- BaAg2SiTeSe3 [Cm]: r²SCAN + SOC magnitude of the valence-band spin splitting 4 meV, linear spin-splitting coefficient for holes 0.15 eV Å, SOC-induced conduction-band spin splitting 0.00 meV, spin-splitting coefficient α_CB 0.08 eV Å
- Na3IBr2 [Immm, orthorhombic]: r²SCAN + SOC magnitude of the valence-band spin splitting 0.00 meV, linear spin-splitting coefficient for holes 0.00 eV Å, SOC-induced conduction-band spin splitting 0.00 meV, spin-splitting coefficient α_CB 0.00 eV Å
- AgInSnSe3 [Cmcm]: r²SCAN + SOC magnitude of the valence-band spin splitting 0.00 meV, linear spin-splitting coefficient for holes 0.00 eV Å, SOC-induced conduction-band spin splitting 0.00 meV, spin-splitting coefficient α_CB 0.00 eV Å
- SrSbO3 [P21/c, monoclinic]: r²SCAN + SOC magnitude of the valence-band spin splitting 0.00 meV, linear spin-splitting coefficient for holes 0.00 eV Å, SOC-induced conduction-band spin splitting 0.00 meV, spin-splitting coefficient α_CB 0.00 eV Å
- CeLiRbBr6 [P-31c, trigonal]: r²SCAN + SOC magnitude of the valence-band spin splitting 0.00 meV, linear spin-splitting coefficient for holes 0.00 eV Å, SOC-induced conduction-band spin splitting 0.00 meV, spin-splitting coefficient α_CB 0.00 eV Å
- NaLiInBr3 [P21/m]: r²SCAN + SOC magnitude of the valence-band spin splitting 0.00 meV, linear spin-splitting coefficient for holes 0.00 eV Å, SOC-induced conduction-band spin splitting 0.00 meV, spin-splitting coefficient α_CB 0.00 eV Å
- ZnNa2H4 [Pnma, orthorhombic]: r²SCAN + SOC magnitude of the valence-band spin splitting 0.00 meV, linear spin-splitting coefficient for holes 0.00 eV Å, SOC-induced conduction-band spin splitting 0.00 meV, spin-splitting coefficient α_CB 0.00 eV Å
- tetragonal SiS2 [I-42d]: r²SCAN + SOC magnitude of the valence-band spin splitting 14 meV, SOC-induced conduction-band spin splitting 0.00 meV
- Hg2IBr [I4mm, tetragonal]: r²SCAN + SOC magnitude of the valence-band spin splitting 120 meV, SOC-induced conduction-band spin splitting 2 meV
- HfP2Se6 [R3, rhombohedral]: r²SCAN + SOC magnitude of the valence-band spin splitting 56 meV, SOC-induced conduction-band spin splitting 74 meV
- GaLuSe2 [R-3m, rhombohedral]: r²SCAN + SOC magnitude of the valence-band spin splitting 0.00 meV, linear spin-splitting coefficient for holes 0.00 eV Å, SOC-induced conduction-band spin splitting 0.00 meV, spin-splitting coefficient α_CB 0.00 eV Å
- InScBa2Te5 [Cmc21, orthorhombic]: r²SCAN + SOC magnitude of the valence-band spin splitting 0.00 meV, linear spin-splitting coefficient for holes 0.23 eV Å, SOC-induced conduction-band spin splitting 10 meV, spin-splitting coefficient α_CB 0.50 eV Å
- K2AgVSe4 [Fddd]: r²SCAN + SOC magnitude of the valence-band spin splitting 0.00 meV, linear spin-splitting coefficient for holes 0.00 eV Å, SOC-induced conduction-band spin splitting 0.00 meV, spin-splitting coefficient α_CB 0.00 eV Å
- C20H14SSe [P-1]: r²SCAN + SOC magnitude of the valence-band spin splitting 0.00 meV, linear spin-splitting coefficient for holes 0.00 eV Å, SOC-induced conduction-band spin splitting 0.00 meV, spin-splitting coefficient α_CB 0.00 eV Å
- IrSnS [P21/c, monoclinic]: r²SCAN + SOC magnitude of the valence-band spin splitting 0.00 meV, linear spin-splitting coefficient for holes 0.00 eV Å, SOC-induced conduction-band spin splitting 0.00 meV, spin-splitting coefficient α_CB 0.00 eV Å
- α′-CaB2H8: r²SCAN + SOC magnitude of the valence-band spin splitting 0.00 meV, SOC-induced conduction-band spin splitting 0.00 meV
- Mg2KRb2Cl7 [I4/mmm, tetragonal]: r²SCAN + SOC magnitude of the valence-band spin splitting 0.00 meV, linear spin-splitting coefficient for holes 0.00 eV Å, SOC-induced conduction-band spin splitting 0.00 meV, spin-splitting coefficient α_CB 0.00 eV Å
- AlSCl7 [Pc, monoclinic]: r²SCAN + SOC magnitude of the valence-band spin splitting 6 meV, SOC-induced conduction-band spin splitting 2 meV
- karrooite (Ti2MgO5) [Cmcm, orthorhombic]: r²SCAN + SOC magnitude of the valence-band spin splitting 0.00 meV, linear spin-splitting coefficient for holes 0.00 eV Å, SOC-induced conduction-band spin splitting 0.00 meV, spin-splitting coefficient α_CB 0.00 eV Å
- C14H10ClN3S [P-1, triclinic]: r²SCAN + SOC magnitude of the valence-band spin splitting 0.00 meV, linear spin-splitting coefficient for holes 0.00 eV Å, SOC-induced conduction-band spin splitting 0.00 meV, spin-splitting coefficient α_CB 0.00 eV Å
- MgK2O2 [Ibam, orthorhombic]: r²SCAN + SOC magnitude of the valence-band spin splitting 0.00 meV, linear spin-splitting coefficient for holes 0.00 eV Å, SOC-induced conduction-band spin splitting 0.00 meV, spin-splitting coefficient α_CB 0.00 eV Å
- Sn2Ca6O [Fm-3m, cubic]: r²SCAN + SOC magnitude of the valence-band spin splitting 0.00 meV, linear spin-splitting coefficient for holes 0.00 eV Å, SOC-induced conduction-band spin splitting 0.00 meV, spin-splitting coefficient α_CB 0.00 eV Å
- RhAgK2Cl6 [P-3m1, trigonal]: r²SCAN + SOC magnitude of the valence-band spin splitting 0.00 meV, linear spin-splitting coefficient for holes 0.00 eV Å, SOC-induced conduction-band spin splitting 0.00 meV, spin-splitting coefficient α_CB 0.00 eV Å
- Na3Ga3Te2O12 [Ia-3d]: r²SCAN + SOC magnitude of the valence-band spin splitting 0.00 meV, linear spin-splitting coefficient for holes 0.00 eV Å, SOC-induced conduction-band spin splitting 0.00 meV, spin-splitting coefficient α_CB 0.00 eV Å